Task: estimate the r²SCAN+U result for CrTiVO₆ (P4₂nm, No. 102).
Answer: valence-band hole effective mass within the ab plane 1.8 m_0 and hole effective mass along the c axis 4.5 m_0

Task: estimate the r2SCAN result for the 121Sb Mössbauer parameters of Ca₄Hg₃Sb (I4/mmm, No. 139).
Answer: chemical isomer shift of antimony with respect to InSb 0.62 mm/s, eQV_zz(Sb) 1.80 mm/s, electric field gradient Vzz at Sb -4.10 ×10²¹ V/m² and η of the EFG at Sb 0.00